Al2ScCNO (R-3m, No. 166), uniaxial [11-20] strain of -1.5%; SevenNet-l3i5+D3(BJ) (machine-learned potential); min. optical phonon freq. at Γ (imag. as negative) 106.3 cm-1